First-principles data

| Crystal | Space group | Case | Theory | Remark | Result |
|---|---|---|---|---|---|
| AgAlTe2 | I-42d | neutral Al vacancy, Al-rich | r²SCAN+rVV10 | - | unrelaxed defect formation energy 3.62 eV |
| Mg2(AsO4)F | Cc | - | r2SCAN | signs depend on the cell's orientation | nonlinear optical coefficient d11 0.28 pm/V; nonlinear optical coefficient d12 0.15 pm/V; nonlinear optical coefficient d31 -0.11 pm/V; nonlinear optical coefficient d33 0.06 pm/V; nonlinear optical coefficient d13 -0.02 pm/V; nonlinear optical coefficient d32 0.01 pm/V |